Calculated properties

Q: What does WC give for Ba2Ga3Si3In2 [C2]?
A: The density of states N(E) averaged over approximately E$_{F}$ ± 0.4 eV is 0.336 states/eV per atom.

Task: estimate the DFT-LDA result for PtAu$_{3}$ [C2/m, No. 12].
Answer: density of states N(E) averaged over approximately E$_{F}$ ± 0.4 eV 0.392 states/eV per atom

Q: What does SG4 give for MgTiIrZn [F$\bar{4}$3m, No. 216]?
A: The density of states N(E) averaged over approximately E$_{F}$ ± 0.4 eV is 0.648 states/eV per atom.

Task: estimate the OFR2 result for Ba$_{5}$InGa$_{2}$ [I4/mcm, No. 140].
Answer: density of states N(E) averaged over approximately E$_{F}$ ± 0.4 eV 1.112 states/eV per atom

Q: What does TM give for neutral Vac$_{Nb}$ in NbVRu$_{2}$ [P4/mmm, No. 123] (32-atom supercell)?
A: The density of states N(E) averaged over approximately E$_{F}$ ± 0.4 eV is 0.943 states/eV per atom.

Task: estimate the r²SCAN+rVV10 result for HfNi$_{3}$Zn$_{2}$ [P$\bar{3}$m1, No. 164].
Answer: density of states N(E) averaged over approximately E$_{F}$ ± 0.4 eV 0.567 states/eV per atom

Q: What does HISS give for a neutral Co vacancy in MoCoGa [I4mm] (27-atom cell)?
A: The density of states N(E) averaged over approximately E$_{F}$ ± 0.4 eV is 0.353 states/eV per atom, the spin polarization around the Fermi energy is -29.96 % and the largest atomic spin magnetic moment is 1.741 μ_B.

Q: What does rMGGAC give for neutral V$_{Au}$ in Mg$_{3}$La$_{3}$PdAu$_{2}$ [P31m, No. 157] (54-atom supercell)?
A: The density of states N(E) averaged over approximately E$_{F}$ ± 0.4 eV is 0.850 states/eV per atom.

Q: What does r²SCAN+D3(BJ) give for VIrGe [P$\bar{4}$2m, No. 111]?
A: The density of states N(E) averaged over approximately E$_{F}$ ± 0.4 eV is 0.283 states/eV per atom.

Task: estimate the TASK result for Au$_{2}$InO$_{4}$ [I4$_{1}$/a, No. 88].
Answer: density of states N(E) averaged over approximately E$_{F}$ ± 0.4 eV 0.487 states/eV per atom

Task: estimate the r²SCAN result for Fe$_{Mn}$ in SrMnP [P4/nmm, No. 129] (1 out of 8) (remark: doubtful).
Answer: density of states N(E) averaged over approximately E$_{F}$ ± 0.4 eV 0.499 states/eV per atom, spin polarization around the Fermi energy -22.02 %, total spin magnetic moment of the cell 13.83 μ_B and largest atomic spin magnetic moment 2.986 μ_B

Task: estimate the BLYP result for HfTiSn [P$\bar{6}$2m, No. 189].
Answer: density of states N(E) averaged over approximately E$_{F}$ ± 0.4 eV 0.758 states/eV per atom